Computed values

hexagonal gallium phosphide by r2SCAN meta-GGA -> temperature derivative of the conduction band minimum energy at 300 K without thermal expansion -0.21 meV/K, ZPR_c at fixed lattice constants -36 meV, conduction band edge shift at 300 K (fixed lattice) -78 meV
La2MgTiO6 (space group P21/c) by r2SCAN meta-GGA -> temperature derivative of the conduction band minimum energy at 300 K without thermal expansion -0.32 meV/K, ZPR_c at fixed lattice constants -295 meV, conduction band edge shift at 300 K (fixed lattice) -337 meV